DFT results

Calculations on Hf5Ge3 (hafnium germanide) (space group #193) with PBEsol yield a bulk modulus of 143 GPa.
With r2SCAN, we obtain for YPd14Sb (yttrium palladium antimonide) (space group #123) a computed band gap with spin-orbit coupling of 0.00 eV.
With PBEsol, we obtain for WMo3N4 (tungsten molybdenum nitride) (space group #156) a bulk modulus of 289 GPa.
Calculations on ErCuW2O8 (erbium copper tungsten oxide) (space group #2) with r2SCAN yield a highest polar longitudinal frequency of 915 cm-1.
As measured, SnF4 (I4/mmm) has a formation enthalpy of -1188 kJ/mol, or -2.463 eV/atom (298.15 K). Calculations on SnF4 (tin fluoride) (space group #139) with PET-OMATPES (a learned potential that was trained on r2SCAN), at its own relaxed structure and not DFT's yield a formation energy of -2.61 eV/atom.
With r2SCAN, we obtain for the Ca-Mg-Zn compound Ca5MgZn2 (space group #140) a resistivity times mean free path along worst axis of 18.2 ×10⁻¹⁶ Ω m².
With r2SCAN+rVV10, we obtain for LaMg3Bi3 (space group P63/m) a formation energy of -0.49 eV/atom.
With diffusion Monte Carlo on cohesion (with LDA's fixed nodes, against r2SCAN), we obtain for Be3Al2C3 (beryllium aluminum carbide) (space group #166) a correction by diffusion Monte Carlo to the cohesive energy of -0.19 eV per atom.
With r2SCAN, we obtain for GaTa2V2Se8 (space group Imm2) a hole mass (along b) of 3.5 m_e, a hole mass (along a) of 5.1 m_e and a hole mass (along c) of 15 m_e.
Calculations on In2GaI3 (indium gallium iodide) (space group #71) with r2SCAN+rVV10 yield a hole mass (along a) of 0.23 m_e, a hole mass (along b) of 0.25 m_e and a hole mass (along c) of 0.30 m_e.
With HSE06, we obtain for the Ta-Mo compound TaMo4 (space group #139) (remark: doubtful: it includes the strain energy of another functional's geometry) a formation energy of -0.13 eV/atom.
With r2SCAN, we obtain for Na2MgSiO4 (space group Pc) (at 600 K) a frequency below which heat is carried in 100 nm grains (50%) of 75 cm-1 and a frequency below which heat is carried in 100 nm grains (90%) of 199 cm-1.
With PBEsol, we obtain for the Eu-Pt compound EuPt5 (space group #191) (remark: doubtful: the average over energy may be far from the value at the Fermi level itself, and can even change the other way) a density of states within about 0.2 eV of the Fermi level of 2.030 states/eV per atom.
Calculations on B8O (space group #6) with r2SCAN yield a formation energy of -0.56 eV/atom.
Calculations on LiNbO3-type LiReO3 with r2SCAN yield a mean Bader basin volume (Li) of 3.1 Å³, a mean Bader basin volume (Re) of 10.1 Å³ and a mean Bader basin volume (O) of 12.3 Å³.
Calculations on K2Ti(BO3)2 (space group #166) with HSE06 yield a computed least direct gap of 3.61 eV and a computed band gap with spin-orbit coupling of 3.61 eV.